Simulation summary

formula	space group	theory	remark	result
CsK3Cl4	Pm-3m	GGA-PBE	-	unit cell volume 286.5 Å³; number of formula units Z 1
GeNb₂Si₇W₂	I4mm	PET-MAD-S 1.6 (machine-learned potential)	-	unit cell volume 337.8 Å³; number of formula units Z 2; volume per atom 14.08 Å³
Ag₃BrS	R3	PET-MAD-S 1.6 (machine-learned potential)	-	volume of the unit cell (hexagonal axes, 15 atoms) 341.6 Å³; volume per atom 22.77 Å³
AlInN₃Sc	P3m1	GGA-PBE	-	unit cell volume (Z = 2) 132.1 Å³; volume per atom 11.01 Å³
O₇Sb₂Zn₂	C2/c	r²SCAN	-	unit cell volume 623.8 Å³; number of formula units Z 4
hexagonal P4O10	R3c	GGA-PBEsol	it relaxed far from the starting structure	unit cell volume (hexagonal axes, Z = 6) 1522 Å³
Al₃CuPt	P3m1	EAM (force field)	doubtful: it relaxed to a cell whose proportions differ from the given one's by over 8%	cell volume V 78.94 Å³; number of formula units Z 1
AgAuIn₂Te₄	P4̄2m	r²SCAN+rVV10	-	cell volume V 536.3 Å³; number of formula units Z 2; volume per atom 33.52 Å³
Rb2BiO3	Cm	r²SCAN	-	unit cell volume 518.4 Å³; number of atoms in the cell 24; volume per atom 21.60 Å³
BaLaPt2	Fm-3m	GGA-PBE	-	volume of the unit cell 417.1 Å³; number of formula units Z 4
LaAgZn	C2/m	r²SCAN	-	volume of the unit cell 279.6 Å³; number of atoms in the cell 12
MgPd6Zn5	Cmmm	r²SCAN+D3(BJ)	-	volume of the conventional unit cell 333.1 Å³; number of formula units Z 2
AsN₃Zn₂	Cmc2₁	r²SCAN	-	conventional cell volume 277.0 Å³; number of atoms in the cell 24; volume per atom 11.54 Å³
BaAuGa2	Cmcm	PET-MAD-S 1.6 (machine-learned potential)	-	unit-cell volume (16 atoms) 397.7 Å³
Co₃Fe₃Ni₂	Fmmm	SevenNet-l3i5 (machine-learned potential)	-	cell volume (Z = 4) 357.3 Å³
Ta2AsP	Imm2	PET-OMat-S (machine-learned potential)	-	volume of the conventional unit cell (8 atoms) 133.9 Å³